Q: What does DFT-r2SCAN give for BaMg2OsH8 in P42/mmc?
A: The energy above hull is 0.0 meV/atom, the cohesive energy is 3.20 eV/atom, the density is 4.79 g/cm³ and the formation energy with spin-orbit coupling is -0.503 eV/atom.

Task: estimate the r2SCAN+U+rVV10 result for NaTl2MnBr5 in Cmc21, orthorhombic.
Answer: energy above hull 57 meV/atom, density 5.36 g/cm³ and formation energy with spin-orbit coupling -1.159 eV/atom

Task: estimate the r2SCAN+rVV10 result for TlGa2UBr8 in P2/m, monoclinic.
Answer: energy above hull 187 meV/atom, cohesive energy 3.20 eV/atom, density 4.69 g/cm³ and formation energy with spin-orbit coupling -1.001 eV/atom

Q: What does r2SCAN+U give for Ba2LaCrO6 in C2/m?
A: The energy above hull is 146 meV/atom and the density is 6.21 g/cm³.